Simulation summary

Calculations on beta-HfB2O5 (at 300 K) with r²SCAN yield a phonon frequency below which 50% of the heat is carried for a grain size of 100 nm of 96 cm-1 and a phonon frequency below which 90% of the heat is carried for a grain size of 100 nm of 422 cm-1.

Calculations on Cs2Zn3S4 (Ibam) with r2SCAN+rVV10 yield a single-crystal elastic constant C11 of 64.3 GPa, a single-crystal elastic constant C12 of 25.2 GPa, a single-crystal elastic constant C13 of 21.6 GPa, a single-crystal elastic constant C22 of 62.7 GPa, a single-crystal elastic constant C23 of 25.8 GPa and a single-crystal elastic constant C33 of 51.3 GPa.

Calculations on SF6 (C2/m) with r2SCAN+rVV10 yield a closest S–F contact distance of 1.57 Å.

With HSE06, as a correction to r2SCAN+U+rVV10, we obtain for the (0001) surface of Ni4MnRe2As4TeO26 (P3) a surface IP_HSE06 of 9.86 eV and a HSE06 electron affinity of the most stable surface of 6.36 eV.

Calculations on Bi2FeO6 (P321) with HSE06 yield a max abs(m) in Fe atomic spheres of 4.02 μB.

With r2SCAN + spin-orbit coupling, we obtain for CaBe2P2 (P-3m1) (remark: The undoped crystal's own electrons and holes change the coefficient by 10 μV/K or more up to 10¹⁸ per cm³ at 900 K, and the second set's often at heavier doping and lower temperature too. Those values hang on the gap, and on giving electrons and holes the same relaxation time. r2SCAN usually makes a gap too narrow. HSE06 gives these bands a gap of 1.36 eV) an intrinsic σ/τ along the a axis at 600 K of 0.0012 ×10¹⁸ per Ω m s, an intrinsic σ/τ along the a axis at 900 K of 0.051 ×10¹⁸ per Ω m s, a relaxation-time-normalized electrical conductivity of the undoped crystal parallel to the c axis at 600 K of 0.00032 ×10¹⁸ per Ω m s and a relaxation-time-normalized electrical conductivity of the undoped crystal parallel to the c axis at 900 K of 0.014 ×10¹⁸ per Ω m s.

With r²SCAN, we obtain for Ba2TeO5 (C2/c) an energy above the ground-state hull of 38 meV/atom, an energy of cohesion of 4.83 eV/atom, a mass per unit volume of 6.27 g/cm3 and an energy of formation including the spin-orbit interaction of -2.252 eV/atom.

Calculations on Cs3SbBr2F6 (C2/m) with HSE06 yield a calculated min. direct gap of 3.84 eV, a calculated band gap in the presence of spin-orbit coupling of 3.72 eV and a calculated minimum direct band gap with spin-orbit coupling of 3.72 eV.

With PBEsol, we obtain for Ga4AlAs2P3 (Imm2) a mh* (harmonic average over directions) of 0.207 m_e, a G_VRH of 47.64 GPa, a Hill Young's modulus EH of 119.0 GPa, a ν (Hill average) of 0.248 and a Vickers hardness HV from an empirical formula of 7.194 GPa.

With r²SCAN, we obtain for Gd3Mg2Au3Al (Amm2) a total magnetic moment per atom of 0.00 μB per atom.

Calculations on BaCa5Ag6 (Cmmm) with r²SCAN yield an unscreened intraband plasma energy of 4.60 eV, a smallest principal Drude plasma energy ħω_p of 4.49 eV, a position of the lowest plasmon resonance of 7.07 eV, a plasmonic quality factor −ε1/ε2 at 633 nm of 0.23, a solar absorptivity of the opaque material of 35 % and a luminous transmittance T_lum for a 10 nm thin film of 41 %.

With r²SCAN, we obtain for ordered Mg0.5Zn2.5Rh2 (C2/m) a Rh 4d partial density of states at the Fermi level per eV per Rh atom of 0.25 and a Zn 3d partial density of states at the Fermi level per eV per Zn atom of 0.009.